First-principles data

EuLiGe$_{2}$ (space group Pnma) by r2SCAN -> DOS(E$_{F}$) 0.58 per eV per atom
Al$_{8}$Mg$_{3}$La (space group P3m1) by r2SCAN -> DOS(E$_{F}$) 0.34 per eV per atom